DFT results

wolframite indium tantalate / vdW-DF2 / calculated band gap 3.3 eV
Sc2Hf3Fe2 (C2/m) / r²SCAN / field gradient Vzz (Sc) 1.91 ×10²¹ V/m² / field gradient's asymmetry (Sc) 0.00 / quadrupole coupling size (Sc) 10.2 MHz / highest NQR line (Sc) 2.18 MHz / field gradient Vzz (Fe) -2.65 ×10²¹ V/m² / field gradient's asymmetry (Fe) 0.42
monoclinic gallium oxide, C dopant on an O site next to a Ge dopant on a Ga site / r²SCAN (remark: C_O–Ge_Ga(+5) may not be converged; the host may rearrange around C_O–Ge_Ga(+5)) / metastable transition level above valence band (+6/+5) -0.36 eV / metastable transition level above valence band (+5/+4) 1.00 eV
Co8Ga (I4/mmm) / r²SCAN / width of hyperbolic range 0.00 eV / mean interband ε2 from 800 to 2500 nm 47
LiInTe2 (I-42d) / HSE06+D3 / calculated band gap 2.5 eV; vs experimental value: band gap 1.5 eV (tetragonal, direct)
Ni3Sn (Fm-3m) / GGA-PBEsol / formation energy -0.2 eV/atom; vs experimental value: Ni3Sn (LT, P63/mmc): formation enthalpy -99.6 kJ/mol (298 K, nominal composition Ni0.74Sn0.26, tin solution calorimetry)
Zr3GeO8 (I-42m) / a calculation of effective masses (r²SCAN on HSE06's structure, without spin-orbit coupling) / density-of-states mass of the electrons 2.72 mₑ / density-of-states mass of the holes 4.14 mₑ / mean hole mass 2.62 mₑ / electrons' least distance to the next band, among the states near their edge 0.00 eV / electron mass in the lightest direction 1.13 mₑ / electron mass in the heaviest direction 3.85 mₑ
bulk 2H-molybdenum disulfide, N_{i} migration, q=-1 / r²SCAN (remark: this method missed its lab check) / migration barrier (within the (0 0 1) plane) 2.30 eV
CuAl2AsSe2 (I-4m2), at 300 K / r²SCAN / frequency below which heat is carried (50%) 42 cm-1 / frequency below which heat is carried (90%) 111 cm-1
vacancy-ordered double perovskite cesium hexachlorotungstate(IV) (Fm-3m) / HSE / electronic permittivity 3.03 / refractive index 1.74 / birefringence 0.000 / reflectance below the gap 0.073 / electronic polarisability 25.6 Å³ per formula unit
Ta2AlC MAX phase / HSEsol / volume 14 Å³/atom
Y3CuAl2 (P4/mmm) / r²SCAN / mean Bader charge (Y) 1.41 e / mean Bader charge (Cu) -1.45 e / mean Bader charge (Al) -1.40 e
Ti3N (P6322), (10-11) surface plane / r²SCAN / surface energy 2.6 J/m2
MnFeNiAl (F-43m) / r²SCAN (remark: metallic, and in good metals electrons carry most of the heat) / bulk over shear modulus 1.73 / longitudinal sound speed 6.56 km/s / transverse sound speed 3.75 km/s / mean sound speed 4.17 km/s / Debye temperature 545 K / minimum lattice thermal conductivity 1.5 W/(m K)
Pr2MgPdO6 (P21/c) / r²SCAN (remark: 4f moments left out) / net magnetic moment 0.0 μB/atom
K6MnSe4 (P63mc) / r²SCAN+rVV10 (remark: without LO-TO splitting) / highest zone-center phonon frequency 207 cm-1
TaIr2Cu (I4/mmm), under biaxial strain of -0.8% in the (001) plane / r²SCAN+SOC / volume 14 Å³/atom
Ba2ZnSe3 (Pnma) / AMSET without the carriers' screening of phonons (r²SCAN's bands fitted to HSE06's, with spin-orbit coupling) / share of polar phonons in the pure crystal's scattering of electrons at 900 K 97 % / ratio of the best axis's peak power factor with electrons at 900 K by AMSET to the worst axis's at that doping 47.2 / peak power factor with electrons at 900 K by AMSET along the best axis 11.9 μW/(cm K²) / conductivity with 10¹⁹ electrons per cm³ at 900 K by AMSET 12 S/cm / mobility with 10¹⁹ electrons per cm³ at 900 K by AMSET 8 cm²/(V s)
BaLaAgSe2S (Cmcm), T/K = 300 / r²SCAN+rVV10 / lattice thermal conductivity within one 100 nm grain (a) 2.0 W/(m K) / lattice thermal conductivity within one 100 nm grain (b) 0.90 W/(m K) / lattice thermal conductivity within one 100 nm grain (c) 1.5 W/(m K)
Ti5Ge4 (Pnma) / GGA-PBEsol / phonon energy below which half of the resistivity at 77 K lies 17 meV
CuScOTe (P4/nmm) / r²SCAN / field gradient Vzz (Cu) -0.37 ×10²¹ V/m² / field gradient's asymmetry (Cu) 0.00 / quadrupole coupling size (Cu) 1.98 MHz / highest NQR line (Cu) 0.988 MHz / field gradient Vzz (Sc) 4.97 ×10²¹ V/m² / field gradient's asymmetry (Sc) 0.00
AgIn2GaF6 (P-3m1) / r²SCAN+SOC / mean electron effective mass 0.59 m_e
ScZrCu4Al2 (P4/mmm) / r²SCAN / field gradient Vzz (Sc) 0.64 ×10²¹ V/m² / field gradient's asymmetry (Sc) 0.00 / quadrupole coupling size (Sc) 3.40 MHz / highest NQR line (Sc) 0.729 MHz / field gradient Vzz (Zr) -1.27 ×10²¹ V/m² / field gradient's asymmetry (Zr) 0.00
LiGdAu2 (P63/mmc) / r²SCAN / electrons per atom (filled shells, Gd 5d) 2.2 / band centre from the Fermi level (filled shells, Gd 5d) -2.68 eV / electrons per atom (filled shells, Gd 4f) 7.1 / band centre from the Fermi level (filled shells, Gd 4f) -5.74 eV / electrons per atom (filled shells, Au 5d) 9.6 / band centre from the Fermi level (filled shells, Au 5d) -4.94 eV
Mg8GaSn2 (C2/m) / r²SCAN / plasma frequency 5.63 eV / rms Fermi velocity 8.88 ×10⁵ m/s / resistivity times mean free path 14.5 ×10⁻¹⁶ Ω m² / lowest plasma frequency 5.21 eV / highest plasma frequency 6.01 eV / resistivity times mean free path along best axis 13.2 ×10⁻¹⁶ Ω m²
Cd2MgS3 (Cc) / r²SCAN0 / calculated smallest direct gap 3.880 eV
silver antimony sulfide (AgSbS2) (Pnma), T/K = 300 / r²SCAN+rVV10 / lattice thermal conductivity within one 100 nm grain (a) 0.48 W/(m K) / lattice thermal conductivity within one 100 nm grain (b) 1.2 W/(m K) / lattice thermal conductivity within one 100 nm grain (c) 0.47 W/(m K)
Pt8Te (I4/mmm) / r²SCAN (remark: metallic, and in good metals electrons carry most of the heat) / bulk over shear modulus 5.12 / longitudinal sound speed 3.91 km/s / transverse sound speed 1.54 km/s / mean sound speed 1.74 km/s / Debye temperature 206 K / minimum lattice thermal conductivity 0.61 W/(m K)
Zr2AlB2 (Cmmm) / r²SCAN / absorption of a small sphere in water (400 to 700 nm) 12 μm²/μm³ / absorption of a small sphere in water (700 to 1350 nm) 5.6 μm²/μm³
Y6RhO12 (R-3) / r²SCAN / electron mass (in the ab plane) 17 m_e / electron mass (along c) 26 m_e
Be3TaN3 (P63/mmc) / HSE / calculated least direct gap 2.14 eV / calculated band gap with spin-orbit coupling 2.13 eV
film of YPt3(110) on AlAs(110) / r²SCAN+rVV10 (remark: this method failed a lab check: work of separation) / work of separation 3.11 J/m²